HSE06+BSE gives rhombohedral AgRbF2 (R-3m, No. 166) an electron–hole binding energy of the lowest direct excitonic state of 2.820 eV and a spectral position of the lowest-energy bright exciton of 3.425 eV. evGW0+BSE predicts that a 2D sheet of orthorhombic ordered MoS0.5Te1.5 (Pmn2_1, No. 31) (layer number N = 1) has an electron–hole binding energy of the lowest direct excitonic state of 0.456 eV and a spectral position of the lowest-energy bright exciton of 1.578 eV. HSE06+BSE predicts that tetragonal NbSrNO2 (P4mm, No. 99) (at the lattice parameters of BaNbNO2) has an electron–hole binding energy of the lowest direct excitonic state of 0.400 eV and a 589 nm refractive index with excitonic contributions included of 2.297. G0W0+BSE predicts that triclinic BaBO3 (P1, No. 1) has an electron–hole binding energy of the lowest direct excitonic state of 3.294 eV and a 589 nm refractive index with excitonic contributions included of 1.750. G0W0+BSE predicts that Cs2SbOF5 (I4mm) has an electron–hole binding energy of the lowest direct excitonic state of 3.035 eV, a spectral position of the lowest-energy bright exciton of 4.205 eV and a 589 nm refractive index with excitonic contributions included of 1.463. HSE06+BSE gives SnHBr3 (P63) an electron–hole binding energy of the lowest direct excitonic state of 1.553 eV, a spectral position of the lowest-energy bright exciton of 2.934 eV and a 589 nm refractive index with excitonic contributions included of 1.981. HSE06+BSE predicts that tetragonal AlCsF4 (P4/mmm, No. 123) has an electron–hole binding energy of the lowest direct excitonic state of 1.369 eV and a 589 nm refractive index with excitonic contributions included of 1.533. HSE06+BSE predicts that cubic AlScF6 (Fm-3m, No. 225) has an electron–hole binding energy of the lowest direct excitonic state of 3.094 eV, a spectral position of the lowest-energy bright exciton of 6.877 eV and a 589 nm refractive index with excitonic contributions included of 1.476. G0W0+BSE gives orthorhombic BN (Fmm2, No. 42) (at a pressure of 1.5 GPa) an electron–hole binding energy of the lowest direct excitonic state of 0.695 eV, a spectral position of the lowest-energy bright exciton of 5.853 eV and a 589 nm refractive index with excitonic contributions included of 2.124. Measurements on BN (cubic, F-43m) at ambient pressure find a refractive index of 2.12. Measurements on BN (hexagonal, P63/mmc) at ambient pressure find an exciton binding energy of 130 meV. HSE06+BSE gives γ-N (at a pressure of 1 GPa) an electron–hole binding energy of the lowest direct excitonic state of 5.316 eV, a spectral position of the lowest-energy bright exciton of 7.603 eV and a 589 nm refractive index with excitonic contributions included of 1.445. Experimentally, N2 (solid) at ambient pressure has a refractive index of 1.22 (at 488 nm, 60 K). G0W0+BSE gives GeZr2TiO8 (Cmm2) an electron–hole binding energy of the lowest direct excitonic state of 0.594 eV and a 589 nm refractive index with excitonic contributions included of 2.200. HSE06+BSE gives tetragonal W2SrBaO8 (I-4, No. 82) an electron–hole binding energy of the lowest direct excitonic state of 1.974 eV, a spectral position of the lowest-energy bright exciton of 4.521 eV and a 589 nm refractive index with excitonic contributions included of 1.942. HSE06+BSE predicts that rhombohedral C5N4 (R3c, No. 161) (at a pressure of 2 GPa) has an electron–hole binding energy of the lowest direct excitonic state of 2.192 eV, a spectral position of the lowest-energy bright exciton of 5.848 eV and a 589 nm refractive index with excitonic contributions included of 1.729. HSE06+BSE gives cubic Kr (Fm-3m, No. 225) an electron–hole binding energy of the lowest direct excitonic state of 2.011 eV, a spectral position of the lowest-energy bright exciton of 6.640 eV and a 589 nm refractive index with excitonic contributions included of 1.480. In the lab, Kr (solid, Fm-3m) shows an exciton binding energy of 1.5 eV (Frenkel exciton ground state) and a refractive index of 1.367 (at 589 nm, 67 K). HSE06+BSE gives monoclinic LaO2 (C2/m, No. 12) (remark: doubtful) an electron–hole binding energy of the lowest direct excitonic state of 1.958 eV, a spectral position of the lowest-energy bright exciton of 3.390 eV and a 589 nm refractive index with excitonic contributions included of 2.036. HSE06+BSE predicts that hexagonal LiKS (P-6m2, No. 187) has an electron–hole binding energy of the lowest direct excitonic state of 0.499 eV, a spectral position of the lowest-energy bright exciton of 3.249 eV and a 589 nm refractive index with excitonic contributions included of 2.157. HSE06+BSE gives cubic Cs3TeO4F (P-43m, No. 215) an electron–hole binding energy of the lowest direct excitonic state of 2.678 eV and a spectral position of the lowest-energy bright exciton of 3.578 eV. HSE06+BSE gives C2H4N2S2 (P21/c) an electron–hole binding energy of the lowest direct excitonic state of 1.427 eV and a spectral position of the lowest-energy bright exciton of 2.732 eV. HSE06+BSE gives trigonal V2Ag2MgBaO8 (P-3, No. 147) (uniaxial strain ε = +1.6% along [0001]) an electron–hole binding energy of the lowest direct excitonic state of 1.041 eV, a spectral position of the lowest-energy bright exciton of 3.710 eV and a 589 nm refractive index with excitonic contributions included of 2.170. HSE06+BSE gives tetragonal CHN (I4mm, No. 107) (at a pressure of 2 GPa) an electron–hole binding energy of the lowest direct excitonic state of 3.459 eV, a spectral position of the lowest-energy bright exciton of 5.716 eV, a strong-absorption onset (α = 10 μm⁻¹) of 5.544 eV, a power reflection coefficient at 589 nm of 6.489 % and a real part of the complex refractive index at 589 nm of 1.684. G0W0+BSE predicts that triclinic C7H3ClN2O2 (P-1, No. 2) (at a pressure of 1.5 GPa) has an electron–hole binding energy of the lowest direct excitonic state of 2.903 eV, a spectral position of the lowest-energy bright exciton of 4.388 eV and a 589 nm refractive index with excitonic contributions included of 1.799. G0W0+BSE predicts that cubic Sc4CaBaO8 (F-43m, No. 216) has an electron–hole binding energy of the lowest direct excitonic state of 0.986 eV, a spectral position of the lowest-energy bright exciton of 5.419 eV and a 589 nm refractive index with excitonic contributions included of 1.971. HSE06+BSE predicts that monoclinic C3H9ClSn (P2_1/m, No. 11) (at a pressure of 2 GPa) has an electron–hole binding energy of the lowest direct excitonic state of 1.393 eV, a spectral position of the lowest-energy bright exciton of 4.859 eV and a 589 nm refractive index with excitonic contributions included of 1.855. HSE06+BSE gives rhombohedral TaKO3 (R-3, No. 148) an electron–hole binding energy of the lowest direct excitonic state of 1.646 eV, a spectral position of the lowest-energy bright exciton of 4.646 eV and a 589 nm refractive index with excitonic contributions included of 1.950. In the lab, TaKO3 (phase not stated) shows a refractive index of 2.24 (paraelectric cubic phase). HSE06+BSE predicts that orthorhombic CaKBr3 (Cmcm, No. 63) (under biaxial strain of -1.5% in the (001) plane) has an electron–hole binding energy of the lowest direct excitonic state of 0.785 eV, a spectral position of the lowest-energy bright exciton of 4.917 eV and a 589 nm refractive index with excitonic contributions included of 1.915. HSE06+BSE gives hexagonal BBr3 (P6_3/m, No. 176) (at a pressure of 1 GPa) an electron–hole binding energy of the lowest direct excitonic state of 2.391 eV, a spectral position of the lowest-energy bright exciton of 4.214 eV and a 589 nm refractive index with excitonic contributions included of 1.951. HSE06+BSE predicts that tetragonal AlAsO4 (I-4, No. 82) (+3% (001) biaxial strain, out-of-plane dimension fixed) has an electron–hole binding energy of the lowest direct excitonic state of 1.933 eV, a spectral position of the lowest-energy bright exciton of 5.358 eV and a 589 nm refractive index with excitonic contributions included of 1.571. As measured, unstrained AlAsO4 (trigonal, P3121) has a refractive index of 1.596 (at 589.6 nm). G0W0+BSE predicts that tetragonal SiBr4 (I-42m, No. 121) (at a pressure of 4 GPa) has an electron–hole binding energy of the lowest direct excitonic state of 1.019 eV and a 589 nm refractive index with excitonic contributions included of 2.025. HSE06+BSE predicts that monoclinic Rb2SiGeH6 (Pm, No. 6) has an electron–hole binding energy of the lowest direct excitonic state of 0.711 eV and a spectral position of the lowest-energy bright exciton of 2.598 eV. G0W0+BSE gives trigonal C6H10O3 (P3_2, No. 145) an electron–hole binding energy of the lowest direct excitonic state of 3.209 eV, a spectral position of the lowest-energy bright exciton of 6.407 eV and a 589 nm refractive index with excitonic contributions included of 1.555. HSE06+BSE predicts that Mg2ZrTiO6 (R3) (+3% biaxial strain in the (11-20) plane, other dimensions held) has an electron–hole binding energy of the lowest direct excitonic state of 1.160 eV, a spectral position of the lowest-energy bright exciton of 4.410 eV, a strong-absorption onset (α = 10 μm⁻¹) of 4.355 eV, a power reflection coefficient at 589 nm of 14.19 % and a real part of the complex refractive index at 589 nm of 2.209. HSE06+BSE gives cubic SnTi3O8 (P-43m, No. 215) (at the lattice parameters of Zr3SnO8) an electron–hole binding energy of the lowest direct excitonic state of 0.413 eV, a spectral position of the lowest-energy bright exciton of 3.062 eV and a 589 nm refractive index with excitonic contributions included of 2.872.